compound	space group	theory	enthalpy of formation [eV per atom]
Ti2Fe2Ru2SnSb	No. 166	DFT (r2SCAN)	-0.3
ReO2F	No. 123	r2SCAN+rVV10	-1.8